Calculated properties

- FePt2 [C2/m]: r2SCAN + SOC magnetization due to electron spin 1.08 T